Calculated properties

When tetragonal MnGaAs2 (space group I-42d, #122) is calculated with r2SCAN, the net moment is 4.0 μB/formula unit.

We ran r2SCAN on tetragonal Sr3Mo2O5N2 (space group I4/mmm, #139) and found that its net moment is 0.00 μB/formula unit.

We ran PBE+U on cubic Pr3CdC (space group Pm-3m, #221) (remark: another spin order may be lower) and found that its net moment is 6.94 μB/formula unit.

When ilmenite CdSnO3 (space group R-3, #148) is calculated with r2SCAN, the net moment is 0.00 μB/formula unit.

When LaGdY10 (space group Cm) is calculated with r2SCAN (remark: another spin order may be lower), the net moment is 14.23 μB/formula unit.

We ran r2SCAN on monoclinic LiNb3O8 (space group P21/c, #14) and found that its net moment is 0.00 μB/formula unit.

When hexagonal Ni6InSb (space group P-6m2, #187) is calculated with r2SCAN, the net moment is 0.00 μB/formula unit.

We ran r2SCAN on γ-LiAlSiO4 and found that its net moment is 0.00 μB/formula unit.

We ran r²SCAN+U on monoclinic Cr(BF4)F2 (space group P2/c, #13) and found that its net moment is 0.00 μB/formula unit.

We ran r2SCAN on CsTlAl2O4 (space group C2) and found that its net moment is 0.00 μB/formula unit.

When Sr2PbMnO6 (space group P-3m1) is calculated with rVV10+U (remark: not the ground state), the net moment is 3.0 μB/formula unit.

We ran r2SCAN on tetragonal MnCo2As (space group P4/nmm, #129) and found that its net moment is 2.31 μB/formula unit.

When L21 CuAuZn2 is calculated with PBEsol, the net moment is 0.00 μB/formula unit.

When orthorhombic Sc2Zn3Ga3 (space group Pmmm, #47) is calculated with MS2, the net moment is 0.00 μB/formula unit.

When rhombohedral CoO (space group R3m, #160) is calculated with WC (remark: doubtful: the cell's symmetry or starting geometry may have kept it from a lower structure), the net moment is 0.00 μB/formula unit.

We ran r2SCAN on Cd4GeSe6 (space group Cc) and found that its net moment is 0.00 μB/formula unit.

When rhombohedral CdCoS2 (space group R3m, #160) is calculated with optB88-vdW (remark: other calculations of this phase find no net moment), the net moment is 2.17 μB/formula unit.

We ran r2SCAN on hexagonal Th3CoNi2Al3 (space group P-62m, #189) and found that its net moment is 0.00 μB/formula unit.

When rhombohedral Ni2SnRuO6 (space group R-3m, #166) is calculated with r²SCAN+U+rVV10, the net moment is 0.00 μB/formula unit.

We ran PW91 on trigonal TiCoAl2 (space group P3m1, #156) (remark: another spin order may be lower) and found that its net moment is 0.59 μB/formula unit.

We ran r2SCAN on monoclinic VAg5 (space group P2/m, #10) and found that its net moment is 0.00 μB/formula unit.

We ran PBEsol on tetragonal Sr2RuPbO6 (space group P4/mmm, #123) (remark: another spin order may be lower) and found that its net moment is 2.44 μB/formula unit.

When hexagonal Mo2VReS8 (space group P-6m2, #187) is calculated with r²SCAN+rVV10 (remark: another spin order may be lower), the net moment is 1.62 μB/formula unit.

When MgZn5BeAl10GeO24 (space group Cm) is calculated with r2SCAN, the net moment is 0.00 μB/formula unit.

When cubic Mg13Ti3O14 (space group Pm-3m, #221) is calculated with r2SCAN, the net moment is 0.00 μB/formula unit.

When tetragonal Sr2CuFeO6 (space group P4/mmm, #123) is calculated with r2SCAN, the net moment is 0.00 μB/formula unit.

When tetragonal Fe6Ga2N (space group P4/mmm, #123) is calculated with PBEsol+SOC, the net moment is 9.05 μB/formula unit.

We ran r²SCAN+rVV10 on monoclinic Cd2Sc2O5 (space group C2/m, #12) and found that its net moment is 0.00 μB/formula unit.

When gamma-Mg2GeO4 is calculated with HSE06, the net moment is 0.00 μB/formula unit.

When orthorhombic MnTaF7 (space group Imma, #74) is calculated with r²SCAN+U, the net moment is 0.00 μB/formula unit.

We ran PBEsol on tetragonal AcRu2Ga2 (space group I4/mmm, #139) and found that its net moment is 0.00 μB/formula unit.

When tetragonal Tl2PdSnSe4 (space group I4/mcm, #140) is calculated with r2SCAN, the net moment is 0.00 μB/formula unit.